DFT results

At the r2SCAN+rVV10 level, triclinic palladium disulfide [P-1] shows a total spin moment of 0.00 μB per formula unit.